First-principles data

Calculations on Ti4GeB2P in P-6m2 with r²SCAN yield a cell volume of 111.4 Å³ and a number of atoms in the cell of 8. Calculations on HfZrTi2Nb4Ge4 in Amm2 with PBEsol yield a unit cell volume of 416.1 Å³ and a number of formula units Z of 2. With OFR2, we obtain for NiZn2Ga in P6_3/mmc a unit cell volume (Z = 2) of 107.9 Å³ and a volume per atom of 13.49 Å³. With PBEsol, we obtain for defect chalcopyrite mercury thiogallate a unit cell volume of 310.7 Å³ and a number of formula units Z of 2. Calculations on TaGe in F-43m with PBE yield a cell volume V of 200.5 Å³ and a number of atoms in the cell of 8. Calculations on Li16Cu32GaGe3Si12 in Im-3m with PBEsol yield a conventional cell volume (Z = 2) of 1489 Å³ and a volume per atom of 11.63 Å³. Calculations on Li3Mg in Fm-3m with WC yield a unit cell volume of 322.8 Å³ and a number of formula units Z of 4. Calculations on NaHFCl in R3m with PBE yield a unit cell volume (hexagonal axes, 12 atoms) of 228.9 Å³. With LDA, we obtain for NiAs-type aluminum arsenide in P6_3/mmc a unit cell volume of 70.68 Å³ and a number of formula units Z of 2. Calculations on ordered In0.5Ga0.5As0.5P0.5 in I2_12_12_1 with PBEsol yield a volume of the conventional unit cell of 382.0 Å³, a number of atoms in the cell of 16 and a volume per atom of 23.87 Å³. Calculations on Sc3Ag2In in P4/mmm with LDA yield a conventional cell volume (6 atoms) of 116.3 Å³. Calculations on TaRuN2 in Pmm2 with r2SCAN+SOC yield a cell volume V of 44.29 Å³ and a number of formula units Z of 1. With SevenNet-0 (machine-learned potential), we obtain for NaAs2 in Fd-3m a conventional cell volume of 541.9 Å³ and a number of atoms in the cell of 24. With r2SCAN+rVV10, we obtain for BaInS2Br in C222_1 a unit-cell volume (20 atoms) of 622.6 Å³. With r²SCAN, we obtain for MnIr4 in I4/m a cell volume V of 140.2 Å³ and a number of formula units Z of 2. With vdW-DF-cx, we obtain for KGeO2H in Cmcm a cell volume (Z = 4) of 325.8 Å³.